Calculated properties

compound	symmetry	method	Li intercalation capacity [mAh/g]
Ti2V4O9	P-3c1	r²SCAN	117